Simulation summary

Zn3Au4Y [R-3m] | r2SCAN | Au–Zn nearest-neighbor distance: 2.63 angstrom | Y–Au nearest-neighbor distance: 3.02 angstrom
Ta2Rh2GaSb [I-42d] | r2SCAN | Ta–Rh nearest-neighbor distance: 2.57 angstrom | Rh–Ga nearest-neighbor distance: 2.61 angstrom | Rh–Sb nearest-neighbor distance: 2.63 angstrom